Computed values

Q: What does r2SCAN give for orthorhombic NdPS (No. 62)?
A: The one-dimensional rms displacement of Nd atoms at 0 K is 0.034 angstrom, the one-dimensional rms displacement of P atoms at 0 K is 0.050 angstrom and the one-dimensional rms displacement of S atoms at 0 K is 0.049 angstrom.

Task: estimate the B1WC result for rhombohedral Zn2HgCdS4 (No. 160).
Answer: calculated minimum direct band gap 1.577 eV

Task: estimate the r2SCAN result for KMoO2(PO4) (Fddd).
Answer: E_form -2.32 eV atom⁻¹

Task: estimate the r2SCAN result for cubic AuAgPtY (No. 216).
Answer: L* value 79, CIELAB a* 14, b* 11 and C* value in CIELAB color space 18

Task: estimate the r2SCAN result for SrFe4Al8 (I4/mmm).
Answer: unscreened intraband plasma energy 3.94 eV, minimum unscreened ħω_p over polarizations 3.41 eV, energy of the lowest-lying plasmon 16.09 eV, solar absorptance at zero transmittance 44 %, luminous transmittance of a 10 nm thick film 27 % and width of the energy range where the principal components of Re ε differ in sign 0.00 eV

Task: estimate the r2SCAN result for hexagonal Ir3Re (No. 194).
Answer: N(EF) 0.85 per eV per atom

Q: What does r2SCAN give for tetragonal RhRuHfSc (No. 99) (remark: metallic, and in good metals electrons carry most of the heat)?
A: The B/G is 2.20, the longitudinal wave velocity is 5.13 km/s, the transverse speed of sound is 2.73 km/s, the Debye-averaged speed of sound is 3.05 km/s, the Debye temperature is 355 K and the minimum lattice thermal conductivity is 0.90 W/m-K.

Q: What does r2SCAN+rVV10 give for monoclinic Zn2Ge2AsP3 (No. 5)?
A: The elastic shear modulus is 52 GPa and the Young's modulus is 130 GPa.